Computed values

formula & symmetry & method & result \\
\hline
BiCuTe$_2$ & R3m, no. 160 & DFT (PBEsol) & volume of the conventional unit cell (hexagonal axes, Z = 3) 386.4 Å³ \\
Ga$_8$Te$_3$Se$_5$ & P3m1, no. 156 & PET-MAD-S 1.6+D3(BJ) (machine-learned potential) & unit cell volume (16 atoms) 424.7 Å³ \\
AuCuBaGe$_2$ & I$\bar{4}$m2, no. 119 & DFT (r2SCAN) & unit cell volume 215.0 Å³; number of formula units Z 2 \\
Mo12P7 & P-6 & DFT (r2SCAN) & unit-cell volume 270.8 Å³; number of atoms in the cell 19 \\
ZrN & P6$_3$/mmc, no. 194 & DFT (PBEsol) & cell volume 49.13 Å³; number of formula units Z 2; volume per atom 12.28 Å³ \\
CsLi3Pt6 & P6/m & DFT (r2SCAN) & volume of the unit cell 192.1 Å³; number of formula units Z 1 \\
B$_3$N$_2$Sb & C2/m, no. 12 & rev-vdW-DF2 & volume of the unit cell 274.7 Å³; number of atoms in the cell 24 \\
LiMnPO4 & I-4 & DFT (PBE) & unit cell volume 178.8 Å³; number of formula units Z 2 \\
CSi$_5$ & P3m1, no. 156 & revTPSS & unit-cell volume 99.58 Å³; number of formula units Z 1; volume per atom 16.60 Å³ \\
Co$_4$SiGe$_3$ & R3, no. 146 & DFT (r2SCAN) & unit cell volume (hexagonal axes, 24 atoms) 279.1 Å³; volume per atom 11.63 Å³ \\
rocksaline WMgN$_2$ & - & DFT (PBEsol) & cell volume V 77.13 Å³; number of atoms in the cell 8 \\
BaIr2Ni & R3m & DFT (r2SCAN) & volume of the conventional unit cell (hexagonal axes) 270.7 Å³; number of formula units Z 3; volume per atom 22.56 Å³ \\
zinc-blende GaN & F$\bar{4}$3m, no. 216 & DFT (PBEsol) & conventional cell volume 92.35 Å³; number of atoms in the cell 8 \\
PtCaO$_3$ & P6$_3$22, no. 182 & SevenNet-0 (machine-learned potential) & unit cell volume (Z = 2) 142.1 Å³; volume per atom 14.21 Å³ \\
V3PdCu3Zn & P4mm & revPBE & volume of the conventional unit cell 108.7 Å³; number of atoms in the cell 8 \\
Pt$_4$W & I4/m, no. 87 & EAM (force field) & unit cell volume 156.6 Å³; number of atoms in the cell 10; volume per atom 15.66 Å³ \\
AgCd$_2$RhMg$_4$ & R$\bar{3}$m, no. 166 & DFT (r2SCAN) & volume of the conventional unit cell (hexagonal axes) 433.5 Å³; number of atoms in the cell 24; volume per atom 18.06 Å³ \\
PoSe$_3$ & Im$\bar{3}$m, no. 229 & DFT (PBEsol) & unit cell volume (Z = 2) 201.0 Å³ \\
rutile SnO$_2$ & P4$_2$/mnm, no. 136 & PET-MAD (a learned potential that was trained on r2SCAN), at its own relaxed structure and not DFT's & cell volume V 72.54 Å³; number of atoms in the cell 6 \\
Pb$_6$SSe$_5$ & C2/m, no. 12 & GFN1-xTB (tight binding) & unit cell volume 611.2 Å³; number of atoms in the cell 24 \\
TiZrN$_2$ & P2/m, no. 10 & DFT (r2SCAN) & volume of the unit cell 43.69 Å³; number of formula units Z 1; volume per atom 10.92 Å³ \\
AlInMgSe$_4$ & I$\bar{4}$, no. 82 & PET-OMat-S (machine-learned potential) & volume of the conventional unit cell 395.2 Å³; number of formula units Z 2; volume per atom 28.23 Å³ \\
Al$_8$Pt$_2$Rh$_3$Ir$_3$ & C2/m, no. 12 & DFT (r2SCAN) & cell volume V (Z = 2) 435.5 Å³; volume per atom 13.61 Å³ \\
NiPtSiGe & P4mm, no. 99 & DFT (PBEsol) & volume of the conventional unit cell (4 atoms) 54.58 Å³ \\
Ba3AgNbS6 & R-3c & r2SCAN+rVV10 & unit cell volume (hexagonal axes) 1690 Å³; number of atoms in the cell 66 \\
CaCuTeF & P4/nmm & DFT (r2SCAN) & volume of the unit cell (8 atoms) 150.5 Å³; volume per atom 18.81 Å³ \\
K2TiH5 & P4/mmm & DFT (r2SCAN) & conventional cell volume 140.5 Å³; number of atoms in the cell 8; volume per atom 17.56 Å³ \\
Mn$_6$CdLi$_7$S$_7$Br$_7$ & P3, no. 143 & r2SCAN+U+rVV10 & cell volume V (28 atoms) 656.3 Å³ \\
Er$_2$LiNaTe$_4$ & R$\bar{3}$m, no. 166 & optB86b-vdW & unit-cell volume (hexagonal axes, 24 atoms) 700.6 Å³ \\
LiBH$_4$ & P6$_3$mc, no. 186 & DFT (r2SCAN) & unit-cell volume 95.16 Å³; number of atoms in the cell 12; volume per atom 7.930 Å³ \\
Pb$_5$S$_4$Te & C2/m, no. 12 & PET-OMat-S (machine-learned potential) & unit cell volume 573.1 Å³; number of formula units Z 2 \\
InPt$_5$ & P$\bar{6}$2m, no. 189 & r2SCAN+SOC & unit cell volume 95.85 Å³; number of formula units Z 1 \\